First-principles data

At the r2SCAN+rVV10 level, CsCu2I2Br in Cmcm shows an E_f of -0.78 eV/atom. According to DFT-r2SCAN, SrB12H12 in P31c has an E_f of -0.39 eV/atom.